First-principles data

| compound | symmetry | method | result |
|---|---|---|---|
| orthorhombic Mn₂V₃O₈ | Pca2₁ | r²SCAN+U | volume of the unit cell (Z = 4) 576.7 Å³ |
| trigonal BaRhBiO₆ | P312 | MACE-MPA-0 (machine-learned potential) | unit cell volume 153.6 Å³; number of formula units Z 1 |
| BaNi2Si2 | C2/m | MACE-MPA-0 (machine-learned potential) | volume of the conventional unit cell (Z = 2) 201.8 Å³ |
| hexagonal LaCuSi | P6̄m2 | r²SCAN+rVV10 | conventional cell volume (Z = 1) 63.57 Å³ |
| monoclinic Ga₄Te₂SeS | Pm | LDA | unit cell volume 206.5 Å³; number of atoms in the cell 8 |
| rhombohedral Zr₃O | R3̄c | PET-OMat-S (machine-learned potential) | cell volume V (hexagonal axes) 432.6 Å³; number of formula units Z 6 |
| tetragonal SrBe₂N₂ | I4/mcm | PET-OMAD-S (machine-learned potential) | unit cell volume (Z = 4) 233.0 Å³ |
| tetragonal Sc₂TaVO₈ | I4̄ | PET-OMAD-S+D3(BJ) (machine-learned potential) | volume of the conventional unit cell (24 atoms) 247.7 Å³; volume per atom 10.32 Å³ |
| triclinic NbPtS₂TeSe | P1 | r²SCAN+D3(BJ) | unit cell volume 261.8 Å³; number of formula units Z 2 |
| CuMnZrS4 | Imma | PBEsol | conventional cell volume 503.5 Å³; number of formula units Z 4; volume per atom 17.98 Å³ |
| tetragonal Pb₅Bi₂OSe | P4/mmm | PBEsol | cell volume V 261.8 Å³; number of atoms in the cell 9 |
| tetragonal Sr₅Ti₄TaN₁₀ | P4/n | r²SCAN | volume of the conventional unit cell 590.0 Å³; number of formula units Z 2; volume per atom 14.75 Å³ |
| Cs-I | - | PBEsol | volume of the unit cell 216.4 Å³; number of atoms in the cell 2 |
| monoclinic SrO₂ | C2/c | r²SCAN | cell volume V (Z = 4) 179.8 Å³ |
| tetragonal Zr₃Co₂Ru | P4/mmm | r²SCAN | unit-cell volume (Z = 1) 100.9 Å³; volume per atom 16.81 Å³ |
| monoclinic Ca₂Pd₂Si | C2/c | r²SCAN+rVV10 | unit cell volume 410.8 Å³; number of atoms in the cell 20; volume per atom 20.54 Å³ |
| tetragonal Cu₂BeHfTe₄ | P4̄2m | HSE06 | conventional cell volume 217.9 Å³; number of formula units Z 1 |
| orthorhombic Sr₄Ag | Fdd2 | PET-OMat-S (machine-learned potential) | unit cell volume 1966 Å³; number of formula units Z 8; volume per atom 49.15 Å³ |
| tetragonal SeO₂ | P4₂/mbc | HSE06+D3 | volume of the conventional unit cell (Z = 8) 345.1 Å³; volume per atom 14.38 Å³ |
| triclinic Ba₂Cu₂SSe₂ | P1̄ | r²SCAN | conventional cell volume 171.2 Å³; number of atoms in the cell 7 |
| In3GaAs4 | R-3m | MACE-MPA-0 (machine-learned potential) | unit-cell volume (hexagonal axes, 24 atoms) 535.1 Å³ |
| In3AlN4 | P3m1 | GFN1-xTB (tight binding) | cell volume V (8 atoms) 129.0 Å³ |
| triclinic C₁₃H₇NF₄ | P1̄ | HSE06+D3 | cell volume (Z = 2) 529.0 Å³ |
| cubic MgTiCuZn | F4̄3m | vdW-DF3-opt1 | cell volume (16 atoms) 235.9 Å³ |
| cubic Ge₅SiN₈ | F4̄3m | PBEsol | unit-cell volume (56 atoms) 541.6 Å³ |
| tetragonal Pt₃Al₂ | I4/mmm | r²SCAN | unit-cell volume (10 atoms) 146.0 Å³ |
| orthorhombic GeSiO₄ | Ima2 | MACE-MPA-0 (machine-learned potential) | unit-cell volume 503.3 Å³; number of formula units Z 4 |
| orthorhombic InAs | Cmc2₁ | GFN1-xTB (tight binding) | conventional cell volume (8 atoms) 224.8 Å³; volume per atom 28.11 Å³ |
| trigonal GaAlNP | P3m1 | PBEsol | unit cell volume 61.72 Å³; number of atoms in the cell 4 |
| Al3PAs2 | P3m1 | PBEsol | unit cell volume (6 atoms) 132.4 Å³ |
| AgCuCoSn | F-43m | PBEsol | unit-cell volume 234.9 Å³; number of formula units Z 4; volume per atom 14.68 Å³ |
| trigonal SrMg₇O₈ | P3m1 | optB88-vdW | unit-cell volume 213.3 Å³; number of formula units Z 1; volume per atom 13.33 Å³ |